First-principles data

| compound | functional | thermal expansion at 300 K (a) [ppm/K] | thermal expansion at 300 K (b) [ppm/K] | thermal expansion at 300 K (c) [ppm/K] | observed |
|---|---|---|---|---|---|
| 1T-PtTe2 | r2SCAN+rVV10 | 5.8 | 5.8 | 23.0 | linear thermal expansion coefficient 5.8 10⁻⁶/K (Cd(OH)2 type, powder, along a, 293 to 1143 K, high-temperature X-ray diffraction), linear thermal expansion coefficient 27 10⁻⁶/K (Cd(OH)2 type, powder, along c, 293 to 864 K, high-temperature X-ray diffraction) |